DFT results

compound, space group, method, result
FeCoGeO4, Pnma, PBE+U, unit cell volume (Z = 4) 328.7 Å³
monoclinic lithium bismuth sulfide (LiBiS), "P21/m, no. 11", r2SCAN+rVV10, unit cell volume 145.5 Å³; number of atoms in the cell 6; volume per atom 24.25 Å³
trigonal cobalt gallium germanide (Co8Ga7Ge5), "P3m1, no. 156", r²SCAN, unit-cell volume 267.0 Å³; number of formula units Z 1
monoclinic zirconium silicide (Zr6Si), "P21/m, no. 11", r²SCAN, unit-cell volume (56 atoms) 1224 Å³
Ga4As3Bi, Pmm2, GGA-PBEsol, volume of the unit cell 197.6 Å³; number of formula units Z 1
tetragonal lead tin sulfide (Pb3SnS4), "P4/mmm, no. 123", HISS, unit cell volume 207.1 Å³; number of atoms in the cell 8
chalcopyrite CdSnAs2, -, PET-OMAD-S+D3(BJ) (machine-learned potential), unit cell volume (Z = 4) 433.3 Å³
NiNb3F18, R-3, r2SCAN+rVV10, unit cell volume (hexagonal axes) 1711 Å³; number of atoms in the cell 132
monoclinic sodium cadmium iridium oxide (Na3Cd2IrO6), "C2/m, no. 12", r²SCAN, volume of the unit cell 295.9 Å³; number of formula units Z 2; volume per atom 12.33 Å³
trigonal Mo2 S3 Se1, "P3m1, no. 156", PBE+D3(BJ), cell volume (6 atoms) 107.1 Å³
Ag2As2SeS, Pc, rev-vdW-DF2, conventional cell volume 253.8 Å³; number of atoms in the cell 12
monoclinic yttrium scandium aluminum nitride (YSc4AlN6), "Pm, no. 6", PET-MAD-S 1.6 (machine-learned potential), unit cell volume (12 atoms) 137.8 Å³
triclinic C10H11NO4S, "P-1, no. 2", r2SCAN+rVV10, conventional cell volume (54 atoms) 531.4 Å³
cubic gold palladium antimonide (AuPdSb), "P213, no. 198", r²SCAN, volume of the conventional unit cell 249.9 Å³; number of formula units Z 4
cubic barium nickel antimonide (BaNiSb), "P213, no. 198", MACE-MPA-0 (machine-learned potential), volume of the conventional unit cell 335.3 Å³; number of formula units Z 4; volume per atom 27.95 Å³
orthorhombic cadmium beryllium selenide (Cd3Be2Se5), "Imm2, no. 44", HSE, unit cell volume 470.8 Å³; number of formula units Z 2